monoclinic CsAgBiBr6 (space group C2) | r²SCAN+rVV10 shifted to the HSE06 gap | theoretical absorption onset relative to the band gap 0.09 eV | photon energy hν at the 10 per micron onset of direct absorption 1.33 eV | 589 nm absorption coefficient due to k-conserving transitions 11 per μm | maximum theoretical PV efficiency for a 0.5-micrometer-thick absorber (direct absorption only) 21.6 %
monoclinic RbInSnAs2 (space group C2/m) | r²SCAN+rVV10 shifted to the HSE06 gap | theoretical absorption onset relative to the band gap 0.17 eV | 589 nm absorption coefficient due to k-conserving transitions 45 per μm | maximum theoretical PV efficiency for a 0.5-micrometer-thick absorber (direct absorption only) 11.0 %
triclinic Sr3LaFe2Ta2O12 (space group P1) | r²SCAN+U shifted to the HSE06 gap | theoretical absorption onset relative to the band gap 0.13 eV | photon energy hν at the 10 per micron onset of direct absorption 1.20 eV | 589 nm absorption coefficient due to k-conserving transitions 0.61 per μm | maximum theoretical PV efficiency for a 0.5-micrometer-thick absorber (direct absorption only) 8.8 %
monoclinic CeBr2Cl6 (space group C2/c) | r²SCAN+rVV10 shifted to the HSE06 gap | theoretical absorption onset relative to the band gap 0.41 eV | photon energy hν at the 10 per micron onset of direct absorption 3.43 eV | 589 nm absorption coefficient due to k-conserving transitions 0.69 per μm | maximum theoretical PV efficiency for a 0.5-micrometer-thick absorber (direct absorption only) 19.3 %
trigonal Rb3Li2PuBr9 (space group P-3m1) | r²SCAN+rVV10 shifted to the HSE06 gap | theoretical absorption onset relative to the band gap 0.46 eV | photon energy hν at the 10 per micron onset of direct absorption 4.30 eV | 589 nm absorption coefficient due to k-conserving transitions 2.9 per μm | maximum theoretical PV efficiency for a 0.5-micrometer-thick absorber (direct absorption only) 21.1 %
tetragonal AcBi2O4Br (space group P4/mmm) | r²SCAN shifted to the HSE06 gap | theoretical absorption onset relative to the band gap 1.16 eV | photon energy hν at the 10 per micron onset of direct absorption 3.92 eV | 589 nm absorption coefficient due to k-conserving transitions 0.00 per μm | maximum theoretical PV efficiency for a 0.5-micrometer-thick absorber (direct absorption only) 2.6 %
orthorhombic K4EuP2S8 (space group Ibam) | r²SCAN+rVV10 shifted to the HSE06 gap | theoretical absorption onset relative to the band gap 0.02 eV | photon energy hν at the 10 per micron onset of direct absorption 5.36 eV | 589 nm absorption coefficient due to k-conserving transitions 0.00 per μm | maximum theoretical PV efficiency for a 0.5-micrometer-thick absorber (direct absorption only) 8.8 %
monoclinic Dy3NTe3 (space group P21/c) | r²SCAN+rVV10 shifted to the HSE06 gap (remark: 4f levels left out) | theoretical absorption onset relative to the band gap 0.38 eV | photon energy hν at the 10 per micron onset of direct absorption 2.44 eV | 589 nm absorption coefficient due to k-conserving transitions 1.2 per μm | maximum theoretical PV efficiency for a 0.5-micrometer-thick absorber (direct absorption only) 17.7 %
C30H36S4 (space group P-1) | r²SCAN+rVV10 shifted to the HSE06 gap | theoretical absorption onset relative to the band gap 0.03 eV | photon energy hν at the 10 per micron onset of direct absorption 2.23 eV | 589 nm absorption coefficient due to k-conserving transitions 0.00 per μm | maximum theoretical PV efficiency for a 0.5-micrometer-thick absorber (direct absorption only) 13.7 %
C15H11N3O4S (space group P21) | r²SCAN+rVV10 shifted to the HSE06 gap | theoretical absorption onset relative to the band gap 0.02 eV | photon energy hν at the 10 per micron onset of direct absorption 3.69 eV | 589 nm absorption coefficient due to k-conserving transitions 0.00 per μm | maximum theoretical PV efficiency for a 0.5-micrometer-thick absorber (direct absorption only) 14.9 %
tetragonal Li2TaNbRu2Ge2 (space group P-4m2) | r²SCAN shifted to the HSE06 gap | theoretical absorption onset relative to the band gap 1.02 eV | photon energy hν at the 10 per micron onset of direct absorption 2.08 eV | 589 nm absorption coefficient due to k-conserving transitions 13 per μm | maximum theoretical PV efficiency for a 0.5-micrometer-thick absorber (direct absorption only) 8.8 %
monoclinic NiSnSbO6 (space group C2/c) | r²SCAN+U shifted to the HSE06 gap | theoretical absorption onset relative to the band gap 0.15 eV | photon energy hν at the 10 per micron onset of direct absorption 1.73 eV | maximum theoretical PV efficiency for a 0.5-micrometer-thick absorber (direct absorption only) 25.9 %
monoclinic Rb2BaCd2Se4 (space group C2/m) | r²SCAN+rVV10 shifted to the HSE06 gap | theoretical absorption onset relative to the band gap 0.18 eV | photon energy hν at the 10 per micron onset of direct absorption 3.52 eV | 589 nm absorption coefficient due to k-conserving transitions 0.00 per μm | maximum theoretical PV efficiency for a 0.5-micrometer-thick absorber (direct absorption only) 14.9 %
CsAu (space group Cmcm) | r²SCAN shifted to the HSE06 gap + spin-orbit coupling | theoretical absorption onset relative to the band gap 0.21 eV | maximum theoretical PV efficiency for a 0.5-micrometer-thick absorber (direct absorption only) 6.9 %
SrGa2Te4 (space group Cccm) | r²SCAN+rVV10 shifted to the HSE06 gap | theoretical absorption onset relative to the band gap 1.24 eV | photon energy hν at the 10 per micron onset of direct absorption 2.56 eV | 589 nm absorption coefficient due to k-conserving transitions 0.21 per μm | maximum theoretical PV efficiency for a 0.5-micrometer-thick absorber (direct absorption only) 7.2 %
monoclinic BaWN3 (space group C2/m) | r²SCAN shifted to the HSE06 gap | theoretical absorption onset relative to the band gap 0.06 eV | photon energy hν at the 10 per micron onset of direct absorption 2.42 eV | 589 nm absorption coefficient due to k-conserving transitions 1.8 per μm | maximum theoretical PV efficiency for a 0.5-micrometer-thick absorber (direct absorption only) 19.9 %
RbTlOsCl6 (space group C2) | r²SCAN+rVV10 shifted to the HSE06 gap | theoretical absorption onset relative to the band gap 0.01 eV | photon energy hν at the 10 per micron onset of direct absorption 3.22 eV | 589 nm absorption coefficient due to k-conserving transitions 6.1 per μm | maximum theoretical PV efficiency for a 0.5-micrometer-thick absorber (direct absorption only) 23.3 %
trigonal Ac3ScP2N6 (space group P-3m1) | r²SCAN shifted to the HSE06 gap | theoretical absorption onset relative to the band gap 0.22 eV | photon energy hν at the 10 per micron onset of direct absorption 2.91 eV | 589 nm absorption coefficient due to k-conserving transitions 1.0 per μm | maximum theoretical PV efficiency for a 0.5-micrometer-thick absorber (direct absorption only) 18.0 %
trigonal LaNiI (space group P-3m1) | r²SCAN shifted to the HSE06 gap + spin-orbit coupling | theoretical absorption onset relative to the band gap 0.10 eV | photon energy hν at the 10 per micron onset of direct absorption 0.51 eV | 589 nm absorption coefficient due to k-conserving transitions 28 per μm | maximum theoretical PV efficiency for a 0.5-micrometer-thick absorber (direct absorption only) 5.9 %
monoclinic Ca2Cd2As3 (space group C2/m) | r²SCAN shifted to the HSE06 gap | theoretical absorption onset relative to the band gap 0.18 eV | photon energy hν at the 10 per micron onset of direct absorption 1.92 eV | 589 nm absorption coefficient due to k-conserving transitions 16 per μm | maximum theoretical PV efficiency for a 0.5-micrometer-thick absorber (direct absorption only) 23.9 %
BaAgPuTe3 (space group Cmcm) | r²SCAN+rVV10 shifted to the HSE06 gap | theoretical absorption onset relative to the band gap 0.56 eV | photon energy hν at the 10 per micron onset of direct absorption 2.02 eV | 589 nm absorption coefficient due to k-conserving transitions 12 per μm | maximum theoretical PV efficiency for a 0.5-micrometer-thick absorber (direct absorption only) 18.5 %
monoclinic Rb2LiNpS4 (space group P2/m) | r²SCAN+rVV10 shifted to the HSE06 gap | theoretical absorption onset relative to the band gap 0.18 eV | photon energy hν at the 10 per micron onset of direct absorption 2.08 eV | maximum theoretical PV efficiency for a 0.5-micrometer-thick absorber (direct absorption only) 22.6 %
monoclinic Na3Cr2TiS6 (space group C2/m) | r²SCAN shifted to the HSE06 gap | theoretical absorption onset relative to the band gap 0.02 eV | photon energy hν at the 10 per micron onset of direct absorption 3.26 eV | 589 nm absorption coefficient due to k-conserving transitions 2.7 per μm | maximum theoretical PV efficiency for a 0.5-micrometer-thick absorber (direct absorption only) 17.2 %
rhombohedral Ac2AgUS6 (space group R3) | r²SCAN+rVV10 shifted to the HSE06 gap | theoretical absorption onset relative to the band gap 0.20 eV | photon energy hν at the 10 per micron onset of direct absorption 2.71 eV | 589 nm absorption coefficient due to k-conserving transitions 0.00 per μm | maximum theoretical PV efficiency for a 0.5-micrometer-thick absorber (direct absorption only) 11.6 %
monoclinic FeVCl6 (space group C2/c) | r²SCAN+U+rVV10 shifted to the HSE06 gap | theoretical absorption onset relative to the band gap 0.07 eV | photon energy hν at the 10 per micron onset of direct absorption 2.84 eV | 589 nm absorption coefficient due to k-conserving transitions 0.00 per μm | maximum theoretical PV efficiency for a 0.5-micrometer-thick absorber (direct absorption only) 10.5 %
rhombohedral As2S3 (space group R-3m) | r²SCAN+rVV10 shifted to the HSE06 gap | theoretical absorption onset relative to the band gap 0.13 eV | photon energy hν at the 10 per micron onset of direct absorption 1.58 eV | 589 nm absorption coefficient due to k-conserving transitions 40 per μm | maximum theoretical PV efficiency for a 0.5-micrometer-thick absorber (direct absorption only) 29.9 %
KCo2F6 (space group C2/m) | r²SCAN+U shifted to the HSE06 gap | theoretical absorption onset relative to the band gap 0.00 eV | photon energy hν at the 10 per micron onset of direct absorption 0.56 eV | 589 nm absorption coefficient due to k-conserving transitions 0.12 per μm
trigonal NaLiMoBr6 (space group P-31c) | r²SCAN+U+rVV10 shifted to the HSE06 gap | theoretical absorption onset relative to the band gap 0.33 eV | photon energy hν at the 10 per micron onset of direct absorption 1.37 eV | 589 nm absorption coefficient due to k-conserving transitions 6.0 per μm | maximum theoretical PV efficiency for a 0.5-micrometer-thick absorber (direct absorption only) 21.5 %
Tl3Sm2BiSe6 (space group C2/m) | r²SCAN+rVV10 shifted to the HSE06 gap (remark: 4f levels left out) | theoretical absorption onset relative to the band gap 1.01 eV | photon energy hν at the 10 per micron onset of direct absorption 2.58 eV | 589 nm absorption coefficient due to k-conserving transitions 0.15 per μm | maximum theoretical PV efficiency for a 0.5-micrometer-thick absorber (direct absorption only) 8.7 %
triclinic C24H18CuN2O8 (space group P-1) | r²SCAN+rVV10 shifted to the HSE06 gap | theoretical absorption onset relative to the band gap 0.17 eV | photon energy hν at the 10 per micron onset of direct absorption 3.98 eV | 589 nm absorption coefficient due to k-conserving transitions 0.00 per μm | maximum theoretical PV efficiency for a 0.5-micrometer-thick absorber (direct absorption only) 8.1 %
tetragonal Zn2TeSe (space group P-4m2) | r²SCAN+rVV10 shifted to the HSE06 gap | theoretical absorption onset relative to the band gap 0.07 eV | photon energy hν at the 10 per micron onset of direct absorption 3.48 eV | 589 nm absorption coefficient due to k-conserving transitions 1.3 per μm | maximum theoretical PV efficiency for a 0.5-micrometer-thick absorber (direct absorption only) 20.4 %
monoclinic Ag3SF (space group P21/c) | r²SCAN shifted to the HSE06 gap | theoretical absorption onset relative to the band gap 0.45 eV | photon energy hν at the 10 per micron onset of direct absorption 1.96 eV | 589 nm absorption coefficient due to k-conserving transitions 15 per μm | maximum theoretical PV efficiency for a 0.5-micrometer-thick absorber (direct absorption only) 20.6 %